Simulation summary

amorphous hafnium aluminum oxynitride (Hf₀.₉Al₀.₁O₀.₈₇₆N₀.₇₁₆) by r²SCAN+rVV10 (remark: a learned potential made the glass) → harmonic heat capacity (100 K) 0.111 J/(g K), harmonic heat capacity (150 K) 0.162 J/(g K), harmonic heat capacity (200 K) 0.202 J/(g K), harmonic heat capacity (250 K) 0.234 J/(g K), harmonic heat capacity (300 K) 0.257 J/(g K), harmonic heat capacity (400 K) 0.288 J/(g K)
amorphous B₀.₇₆N₀.₂₄ (density 2.393 g/cm³) by r²SCAN+rVV10 (remark: a learned potential made the glass) → harmonic heat capacity (500 K) 1.54 J/(g K), harmonic heat capacity (600 K) 1.69 J/(g K)
amorphous hafnium silicon oxynitride (Hf₀.₅Si₀.₅O₀.₈N₀.₈) by r²SCAN+rVV10 (remark: a learned potential made the glass) → harmonic heat capacity (100 K) 0.126 J/(g K), harmonic heat capacity (150 K) 0.193 J/(g K), harmonic heat capacity (200 K) 0.250 J/(g K), harmonic heat capacity (250 K) 0.297 J/(g K), harmonic heat capacity (300 K) 0.335 J/(g K), harmonic heat capacity (400 K) 0.389 J/(g K)
amorphous germanium-tellurium-sulfur (30 at.% Ge, 20 at.% Te and 50 at.% S) by r²SCAN+rVV10 (remark: a learned potential made the glass) → harmonic heat capacity (500 K) 0.379 J/(g K), harmonic heat capacity (600 K) 0.383 J/(g K)